Computed values

[r2SCAN+rVV10] K(110) on Ti-ended Ti2SnC(0001) (211 MAX structure): work of separation = 1.13 J/m², work of adhesion (at most twice the metal's surface energy) = 0.265 J/m², contact angle = 0 degrees, spacing = 3.33 Å
[r2SCAN] Ba₂Ag₂CoO₂Se₂ (I4/mmm), neutral V_Se defect, Se-rich (remark: Another defect let the crystal relax to a form that is 6 meV per atom lower, so the crystal is unstable at 0 K): unrelaxed formation energy = 2.84 eV, change of net moment = 0.0 μB
[HSE06 + SOC] Ni₂Sc₂O₇ (Fd3̄m), conduction electrons: Seebeck coefficient at 600 K (doping 1e+18 per cm³) = -634 μV/K, Seebeck coefficient at 600 K (doping 1e+19 per cm³) = -436 μV/K, Seebeck coefficient at 600 K (doping 1e+20 per cm³) = -244 μV/K, Seebeck coefficient at 600 K (doping 1e+21 per cm³) = -89 μV/K
[r2SCAN] Cs₃CaV₂O₈ (C2/m): magnetic moment = 0.07 μB/atom
[r2SCAN+rVV10] K2TeI6 (P21/c) (remark: without LO-TO splitting): highest zone-center phonon = 157 cm-1
[r2SCAN+rVV10] AsTe (Fm3̄m): mean Bader charge (As) = -0.07 e, mean Bader charge (Te) = 0.07 e
[r2SCAN+rVV10] Pb(SCN)2 (C2/c): field gradient Vzz (Pb) = 7.27 ×10²¹ V/m², field gradient's asymmetry (Pb) = 0.38, field gradient Vzz (C) = -3.39 ×10²¹ V/m², field gradient's asymmetry (C) = 0.16, field gradient Vzz (N) = -3.84 ×10²¹ V/m², field gradient's asymmetry (N) = 0.26
[r2SCAN] Zn₃Cd₃Se₂Te₄ (P3m1): electron effective mass = 0.11 m_e
[r2SCAN] lutetium carbodiimide (Lu₂(CN₂)₃) (R32): nearest neighbours (C–N) = 1.22 Å, nearest neighbours (Lu–N) = 2.27 Å
[HSE03] Mo₂IrSi₃ (P4/mmm), (110)-plane biaxial strain: +3%, cell clamped out of plane: calculated band gap = 0.00 eV
[HSE06+D3] tetradymite-type Bi₂TeSe₂: magnetic moment = 0.00 μB/atom
[r2SCAN] HfZrAsP (P63mc): lattice constant a = 3.736 Å, lattice constant c = 12.64 Å, density = 8.169 g/cm³, mean distance to the nearest neighbour = 2.620 Å
[r2SCAN] β-molybdenum digermanide (I4/mmm), neutral V_Mo defect: change of the net moment by a vacancy = 0.00 μB
[r2SCAN] PdSn₆Bi₂ (P31m), neutral Biᵢ defect, 27 atoms per supercell: density of states within about 0.4 eV of the Fermi level = 0.455 states/eV per atom
[CCSD(T) embedded in RPA+] θ-alumina, Cl interstitial migration, singly positive (remark: this method missed its lab check): migration barrier (along [0 1 0]) = 0.25 eV
[HSE06] FeMn5 (P4/mmm), on the lattice of FeNi5 (remark: doubtful: the cells may be in different spin or electronic states, so their differences needn't come from the stated change): density of states within about 0.2 eV of the Fermi level = 0.505 states/eV per atom, spin polarisation near the Fermi level = -3.98 %, largest spin moment on one atom = 3.411 μB
[r2SCAN] PdAu₈Al₂ (C2/m): quadrupole coupling size (Al) = 3.23 MHz, highest NQR line (Al) = 0.871 MHz
[LDA] TaFePtPd (I4̄m2): magnetic moment = 0.40 μB/atom
[r2SCAN+rVV10] ordered NaGaTe₁.₅Se₀.₅ (C2): electron density of states mass = 0.24 m_e, effective density of conduction states at 300 K = 2.9e+18 per cm³, distance to the next conduction band = 0.72 eV, hole mass = 0.55 m_e, hole density of states mass = 0.57 m_e, effective density of valence states at 300 K = 1.1e+19 per cm³
[HSE06] β-silicon nitride, Ge_Si–P_Si center (remark: Ge_Si–P_Si(-5) has rearranged away from the named sites; some electrons of Ge_Si–P_Si(-5) may be the host's own; Ge_Si–P_Si(-5) may not be converged; some electrons of P_Si(-3) may be the host's own): binding energy (positive if they attract) (Fermi level at the conduction band's bottom) = -1.57 eV
[PET-OMAD-S (machine-learned potential)] TaRh2Al5 (Cm) (remark: without LO-TO splitting): highest zone-center phonon = 394 cm-1
[HSE06] Na₂Mg₃F₈ (C2/m): calculated least direct gap = 9.18 eV, calculated band gap with spin-orbit coupling = 9.01 eV
[HSE06] cobalt manganite (CoMn₂O₄) (P1): sizes of the largest moments within atomic spheres (Mn) = 4.03 μB, sizes of the largest moments within atomic spheres (Co) = 2.53 μB
[HISS] Zr₂N₂Se (P6₃/mmc), under an applied pressure of 4 GPa: lowest optical phonon at the zone centre (negative if imaginary) = 78.90 cm⁻¹
[r2SCAN] zirconium(IV) nitride (Zr₃N₄) (C2/m): density = 5.75 g/cm³, energy above competing phases = 13 meV/atom, cohesive energy = 6.97 eV/atom [measured: Zr3N4 (cubic (c-Zr3N4), I-43d): density = 7.15 g/cm³]
[HSE06] PbEu2I6 (R-3m): calculated least direct gap = 2.25 eV
[r2SCAN+rVV10 with HSE06 band edges] Sb₂AsS₂ (201̄)/SrO₂ (001) stack: valence offset (film less substrate) = 1.97 eV, conduction offset (film less substrate) = -2.13 eV
[r2SCAN] RuIrS4 (P21/c): elastic constant (C44) = 105 GPa, elastic constant (C55) = 105 GPa, elastic constant (C66) = 104 GPa, elastic constant (C15) = 2.9 GPa, elastic constant (C25) = 1.6 GPa, elastic constant (C35) = 10.0 GPa
[r2SCAN] bismuth copper oxytelluride (BiCuOTe) (P4/nmm): hydrostatic bulk modulus = 75.0 GPa
[r2SCAN] YAu₂Ga₃ (C2/m): nearest neighbours (Ga–Ga) = 2.40 Å, nearest neighbours (Au–Ga) = 2.59 Å, nearest neighbours (Y–Ga) = 3.04 Å
[r2SCAN+rVV10] NaTlRuCl6 (C2): energy above hull = 60 meV/atom, cohesive energy = 3.18 eV/atom, density = 3.75 g/cm³, formation energy with spin-orbit coupling = -1.159 eV/atom
[r2SCAN+rVV10 shifted to the HSE06 gap] ordered Rb₀.₅Na₁.₅Ga₂Se₃ (C2/m): refractive index at 589 nm (along b) = 2.60, refractive index at 589 nm (along a) = 2.65, refractive index at 589 nm (perpendicular to the ab plane) = 2.70